[DFT-r2SCAN] GaInZn3O6 (space group R3m): EFG Vzz (In) = 7.05 ×10²¹ V/m², η of the EFG at In = 0.00, modulus of the indium nuclear quadrupole coupling e²Qq/h = 132 MHz, highest-frequency In NQR line = 21.9 MHz, EFG Vzz (Ga) = -4.75 ×10²¹ V/m², η of the EFG at Ga = 0.00